Simulation summary

monoclinic La$_4$Se$_8$Sr$_3$ (C2/m) by r²SCAN+rVV10 -> NN La–Se separation 3.00 angstrom, NN Sr–Se separation 3.06 angstrom
tetragonal As$_4$CdGe$_2$Mg (I$\bar{4}$), substitutional aluminum on the magnesium site by r²SCAN+rVV10 with HSE06 band edges (remark: further charges may be stable) -> donor level (+/0) above E$_v$ 1.10 eV, donor level (+/0) below E$_c$ 0.01 eV
cubic CuPdSc$_2$ (Fm$\bar{3}$m) by DFT (r2SCAN) -> unscreened free-electron (Drude) plasma energy 5.83 eV, lowest bulk plasmon energy 12.42 eV, negative of the ratio of the real to the imaginary part of the permittivity at 633 nm 0.81, total solar absorptance of an opaque surface 38 %, visible transmittance T$_{vis}$ at a film thickness of 10 nm 60 %, mean imaginary part of the interband dielectric function from 800 to 2500 nm 12
Ba9Ge4O (I4/m), (001) surface, ending in Ba9Ge4O over Ba9Ge4O, from the bulk band edges by hybrid DFT (HSE06) -> surface IP 2.61 eV